Simulation summary

CoMnAlO$_{4}$ (space group P4$_{1}$22, #91); r2SCAN+U; heat of formation: -2.3 eV per atom